Simulation summary

Ag2ScGaSe4 (I-4) / r²SCAN+rVV10 and r²SCAN / maximum e_31,f 0.26 C m⁻² / max. energy harvesting FoM 0.77 GPa